With GGA-PBE, we obtain for MgH2 [Pnma] a total moment μ$_{tot}$ of 0.00 μB per formula unit.
Calculations on Pu$_4$CeO$_{10}$ [I4/mmm] with r2SCAN+U yield a total moment μ$_{tot}$ of 0.00 μB per formula unit.
Calculations on AlInN$_2$ [Pna2$_1$] with r²SCAN yield a total moment μ$_{tot}$ of 0.00 μB per formula unit.
Calculations on B2 LuIr [Pm-3m] with HSE06+D3 yield a total moment μ$_{tot}$ of 0.00 μB per formula unit.
With HSE, we obtain for Ca$_3$GeO [Pnma] a total moment μ$_{tot}$ of 0.00 μB per formula unit.
Calculations on FeTlCl$_6$ [R$\bar{3}$] with r2SCAN+rVV10 yield a total moment μ$_{tot}$ of 0.00 μB per formula unit.
Calculations on In$_3$MgSr$_2$ [Fmmm] with r2SCAN+rVV10 yield a total moment μ$_{tot}$ of 0.00 μB per formula unit.
With r2SCAN+rVV10, we obtain for Mo$_3$W$_2$S$_{10}$ [Cm] a total moment μ$_{tot}$ of 0.00 μB per formula unit.
With LDA+U, we obtain for NpBr$_3$ [P6$_3$/m] (remark: other calculations of this phase find no net moment) a total moment μ$_{tot}$ of 4.0 μB per formula unit.
With r²SCAN, we obtain for SmZnSb2 [P4/nmm] (remark: 4f moments left out) a total moment μ$_{tot}$ of 0.00 μB per formula unit.
Calculations on Hf$_3$CAs [Cmcm] with r²SCAN yield a total moment μ$_{tot}$ of 0.00 μB per formula unit.
Calculations on Fe$_2$MnCa$_8$N$_8$ [C2/m] with r²SCAN yield a total moment μ$_{tot}$ of 1.00 μB per formula unit.
Calculations on linarite (PbCuSO$_6$H$_2$) with r2SCAN+U+rVV10 yield a total moment μ$_{tot}$ of 1.00 μB per formula unit.
With r²SCAN, we obtain for Lu$_5$Ge$_4$ [Cmce] a total moment μ$_{tot}$ of 0.00 μB per formula unit.
With N12, we obtain for CoZnTe$_2$O$_6$ [P2$_1$/c] (remark: another spin order may be lower) a total moment μ$_{tot}$ of 3.0 μB per formula unit.
Calculations on trirutile Ta$_2$MgO$_6$ with r²SCAN yield a total moment μ$_{tot}$ of 0.00 μB per formula unit.